{"formula": "Sn0.381Ge0.619O2", "sg": "P4_2/mnm", "case": "randomly substituted solid solution", "xc": "HSE06 hybrid DFT", "calculated band gap [eV]": 3.14}
{"formula": "P2S7", "sg": "P2_1/c", "case": "small hole polaron", "xc": "r2SCAN+rVV10", "E_trap [eV]": 0.07, "height of the level above the top of the valence band [eV]": 0.79, "energy cost of the lattice distortion [eV]": 0.72}
{"formula": "Rb5LiO2Te", "sg": "P4/mmm", "case": "F dopant on a Te site, in the growth limit that most favours this defect", "xc": "r2SCAN+rVV10 with HSE06 band edges", "remark": "further charges may be stable", "defect formation energy at mid-gap [eV]": 0.38}
{"formula": "Nb2BS MAX phase", "xc": "r2SCAN meta-GGA", "remark": "metallic, and in good metals electrons carry most of the heat", "K/μ": 1.52, "speed of sound (longitudinal) [km s⁻¹]": 7.33, "transverse acoustic velocity [km s⁻¹]": 4.34, "average speed of sound [km s⁻¹]": 4.80, "Θ_D [K]": 590, "κ_ph,min [W/m-K]": 1.5}
{"formula": "chalcopyrite AgGaSe2", "sg": "I-42d", "xc": "r2SCAN meta-GGA", "energy above the convex hull [meV per atom]": 0.0, "cohesive energy [eV/atom]": 3.23, "crystal density [g/cm^3]": 5.60, "measured": "cohesive energy 3.651 eV per atom (mass spectrometry), density 5.71 g/cm³ (single crystal)"}
{"formula": "LaYS2F2", "sg": "P4mm", "case": "positive charge carriers (holes)", "xc": "HSE06 + spin-orbit coupling", "largest ratio of power factor to scattering time at room temperature [×10¹⁰ W/(m K² s)]": 10, "largest ratio of power factor to scattering time at 600 K [×10¹⁰ W/(m K² s)]": 33, "largest ratio of power factor to scattering time at 900 K [×10¹⁰ W/(m K² s)]": 57}
{"formula": "Sr2SnS4", "sg": "Ama2", "case": "positive charge carriers (holes)", "xc": "r2SCAN + spin-orbit coupling", "largest ratio of power factor to scattering time at room temperature [×10¹⁰ W/(m K² s)]": 13, "largest ratio of power factor to scattering time at 600 K [×10¹⁰ W/(m K² s)]": 18, "largest ratio of power factor to scattering time at 900 K [×10¹⁰ W/(m K² s)]": 20}
{"formula": "WOBr4", "sg": "I4", "case": "N dopant on an O site", "xc": "DD-RSH-CAM", "remark": "further charges may be stable", "(0/-) acceptor level above the valence band [eV]": 1.11, "(0/-) acceptor level below the conduction band [eV]": 1.17}